Simulation summary

| Crystal | Space group | System | Method | Remark | ΔHf [eV atom⁻¹] | measured |
|---|---|---|---|---|---|---|
| SiO2 | I4/mmm, no. 139 | - | r²SCAN | - | -3.00 | SiO2 (alpha quartz, P3121): formation enthalpy = -3.1471 eV/atom |
| Ta6SnPb | F4132, no. 210 | - | BEEF-vdW | doubtful: it includes the strain energy of another functional's geometry | 0.16 | - |
| CaYPS | Pmmn, no. 59 | - | r²SCAN | - | -2.12 | - |
| V5Cr6Mn | Cmmm, no. 65 | - | r²SCAN | - | 0.00 | - |
| Li2Cd5O5 | C2/m, no. 12 | - | r²SCAN | - | -1.29 | - |
| In0.625Ga0.375Se | P-6m2, no. 187 | statistically disordered mixed crystal | r2SCAN+rVV10 | - | -0.65 | - |
| AgIO3 | Pca21, no. 29 | - | HSE | - | -0.21 | formation enthalpy = -171.1 kJ/mol (298 K) |
| Ta2Pt3Se8 | Pbam, no. 55 | - | r²SCAN | - | -0.74 | - |
| Ni3CuInBi | P-6m2, no. 187 | - | HSE | - | 0.10 | - |
| HoPaSi2O8 | I-4m2 | - | r²SCAN | - | -3.54 | - |
| Na2HCl | P4/mmm | - | RPA@r2SCAN | - | -1.17 | - |
| Co2NiSi3P6 | C2, no. 5 | - | GGA-PBEsol | - | -0.27 | - |
| YAuTe2 | P3m1 | - | r²SCAN | - | -0.98 | - |
| TlAuSe | Cmcm | - | HSE | - | -0.29 | - |
| Hg2BeTe3 | Cc, no. 9 | - | r2SCANh | - | -0.31 | - |
| Ag2HgSiS4 | Pmn21, no. 31 | - | LDA | doubtful: it includes the strain energy of another functional's geometry | -0.40 | - |
| HfPdCu | I4mm | - | AM05 | doubtful: it includes the strain energy of another functional's geometry | -0.52 | - |
| BaPb2 | P6/mmm | - | SCAN | doubtful: it includes the strain energy of another functional's geometry | -0.65 | - |
| SrCaRh4Sn4 | Cmmm, no. 65 | - | HSE | - | -0.74 | - |
| Cu2HgSnSe3Te | Cm, no. 8 | - | LDA | - | -0.14 | - |
| TaNi9Si2 | P4/mmm, no. 123 | - | r²SCAN | - | -0.39 | - |
| FeRhSi | P4/nmm | - | r²SCAN | - | -0.57 | - |
| C18H30O24Zn3 | C2, no. 5 | - | r2SCAN+rVV10 | - | -0.88 | - |
| LiSiNO | Pmmn, no. 59 | - | r²SCAN | - | -1.85 | - |
| Ba2Ag2Zn4GaPb | C2, no. 5 | - | GGA-PBEsol | - | -0.25 | - |
| LaNiSb | I41md | - | r²SCAN | - | -0.95 | - |
| Ba2B2O5 | P-1 | - | r²SCAN | - | -2.97 | - |
| Co2NiCu2 | R-3m, no. 166 | - | r²SCAN | - | 0.06 | - |
| Zr4Ga2CN | P-3m1, no. 164 | - | GGA-PBEsol | - | -1.05 | - |
| Mg2VNi3Sb3 | Cc, no. 9 | - | r²SCAN | - | -0.43 | - |
| Ni5Cu6 | C2/m, no. 12 | - | r²SCAN | - | 0.05 | - |
| CuPtCl6 | C2/m, no. 12 | - | r2SCAN+rVV10 | - | -0.69 | - |